DFT results

Task: estimate the PBEsol+DMFT result for the (110) HfMn$_2$Nb surface (P4/mmm, No. 123) (film thickness 4.3 Å).
Answer: Sommerfeld constant 52.84 mJ/(mol K²)

Task: estimate the PBEsol+DMFT result for CrN$_4$Ta$_4$W$_3$ (I4mm, No. 107) (+3% (001) biaxial strain, out-of-plane dimension fixed) (remark: doubtful: the k-mesh, or the interpolation on it, may be too coarse).
Answer: Sommerfeld constant 8.81 mJ/(mol K²)

Task: estimate the PBEsol+DMFT result for the (110) Al$_2$RhTa surface (P4/mmm, No. 123) (film thickness 4.1 Å).
Answer: Sommerfeld constant 3.368 mJ/(mol K²)

Task: estimate the PBEsol+DMFT result for BCo$_2$GeY (I4mm, No. 107).
Answer: Sommerfeld constant 6.965 mJ/(mol K²)

Task: estimate the PBEsol+DMFT result for AlCoGaSc$_4$Zn (R3m, No. 160).
Answer: Sommerfeld constant 19.144 mJ/(mol K²)

Q: What does PBEsol+DMFT give for Cr3Fe3N2 (P312) (2 + 2 superlattice)?
A: The Sommerfeld constant is 54.552 mJ/(mol K²).

Task: estimate the PBEsol+DMFT result for AlRu$_4$Ti$_5$ (P4/mmm, No. 123).
Answer: Sommerfeld constant 13.52 mJ/(mol K²)

Task: estimate the PBEsol+DMFT result for AlCoMn$_2$Sc$_2$ (C2/m, No. 12).
Answer: Sommerfeld constant 47.532 mJ/(mol K²)